Formula, Space group, Case, Theory, Remark, Result
alpha-O, -, under uniaxial strain of +2% in the [010] direction, PBEsol+SOC, -, maximum spin magnetic moment on a single atom 0.806 Bohr magnetons; magnitude of the largest atomic orbital magnetic moment 0.001 Bohr magnetons
rhombohedral FeTlO3, R-3, -, HSE12, not the ground state, maximum spin magnetic moment on a single atom 3.173 Bohr magnetons